DFT results

Crystal, Space group, Functional, Result
B4 Co3 V1, Pmm2, r2SCAN meta-GGA, volume of the unit cell (Z = 1) 64.40 Å³
Ge3 La1 Os1, I4mm, optB88-vdW+U, volume of the unit cell (10 atoms) 207.8 Å³; volume per atom 20.78 Å³
C1 N1 Ti4, I-4m2, DFT (PBEsol), volume of the unit cell (Z = 2) 152.3 Å³
C2 Mo1 Ta1, P4/mmm, DFT-LDA, volume of the unit cell (Z = 1) 41.79 Å³; volume per atom 10.45 Å³